Simulation summary

O6PbRu2 [P-31m], lattice parameters set to PbMn2O6 values by r²SCAN => nearest-neighbor distance averaged over all atoms 1.955 Å, ⟨dNN⟩ (Ru site, 6-fold coordination) 1.934 Å
Ti6Sn2N [P-3m1], (10-10) surface, ending in TiSn over 2 Ti by r²SCAN => outward shift δz of outer Ti atoms with respect to mid-slab -0.02 Å, outward shift δz of outer Sn atoms with respect to mid-slab 0.07 Å
SSe2TeTi2 [P3m1] by r2SCAN+rVV10 => calculated band gap 0.0 eV
Al3RhZn [P21/c] by r²SCAN => bare plasma frequency ωpl 0.55 eV, RMS Fermi velocity 2.81 ×10⁵ m/s, interconnect figure of merit ρλ 497 ×10⁻¹⁶ Ω m², minimum plasma frequency 0.26 eV, highest plasma frequency ωp in any direction 0.78 eV, electrical resistivity times electron mean free path (ρ·λ) for transport along the best axis 269 ×10⁻¹⁶ Ω m²
La2(SeO4)3 [R-3c] by r2SCAN shifted to the HSE06 gap => refractive index extrapolated to infinite wavelength 1.56, high-frequency dielectric constant ε∞ 2.42, refractive index at 589 nm 1.57, long-wavelength birefringence 0.002, 589 nm birefringence 0.002, reciprocal dispersive power 50
PrAsO4 [I41/a] by HSE06 (remark: 4f levels left out) => calculated band gap 6.2 eV
Co4Ge2Hf3Si2 [Immm] by r²SCAN => d ln μ/d ln V of the magnetic moment μ 4.54, K 179 GPa
TbRhGe [Pnma] by r²SCAN => bare plasma frequency ωpl 3.09 eV, RMS Fermi velocity 4.06 ×10⁵ m/s, interconnect figure of merit ρλ 21.8 ×10⁻¹⁶ Ω m², minimum plasma frequency 2.69 eV, highest plasma frequency ωp in any direction 3.56 eV, electrical resistivity times electron mean free path (ρ·λ) for transport along the best axis 15.9 ×10⁻¹⁶ Ω m²
AlFeLi2O4 [Pc] by r2SCAN+U => hull distance 34 meV per atom, density 3.15 g/cm3
NpO6ScZn [P-31c] by r²SCAN => formation energy -2.7 eV per atom
Cu(C2SO4F3)2·4H2O [P-1] by r2SCAN+rVV10 => formation energy -1.2 eV per atom
BiMnO6Pt [P42nm] by r²SCAN => volume 12 Å³ per atom